First-principles data

crystal & symmetry & functional & result \\
\hline
Ni$_{4}$PdPtFe$_{2}$ & P4/mmm & r2SCAN & unit cell volume (8 atoms) 97.43 Å³ \\
Cd$_{2}$ZnMg$_{2}$O$_{5}$ & Imm2 & r2SCAN & volume of the conventional unit cell (20 atoms) 268.3 Å³ \\
Al$_{2}$Au$_{5}$SrAs & R3m & PBEsol & volume of the conventional unit cell (hexagonal axes, Z = 21) 3801 Å³ \\
InCuPt$_{2}$ & P4/mmm & r2SCAN & unit cell volume (Z = 1) 61.64 Å³ \\